Calculated properties

At the r²SCAN level, SrMg₃Ir₂ (space group P6/mmm, No. 191) shows a real part of the dielectric constant at a wavelength of 633 nm of -0.70 and an imaginary part of the dielectric function at 633 nm of 17.